Calculated properties

r²SCAN+rVV10 with HSE06 band edges predicts that a vacant Se site in Ag2CdSiSe3S in No. 8 (Wyck. 2a, frac. coords. 0.67 0 0.24) has a charge-state transition level (0/2+) referenced to the VBM of 0.20 eV, a charge-state transition level (0/2+) under the CBM of 1.32 eV, a charge-state transition level (−/0) referenced to the VBM of 1.15 eV, a charge-state transition level (−/0) under the CBM of 0.37 eV, a charge-state transition level (2−/−) referenced to the VBM of 1.45 eV and a charge-state transition level (2−/−) under the CBM of 0.06 eV.
HSE06 gives Al on Be's site in ZnBe3Te4 in P-43m a charge-state transition level (−/+) referenced to the VBM of 2.39 eV and a charge-state transition level (−/+) under the CBM of 0.32 eV.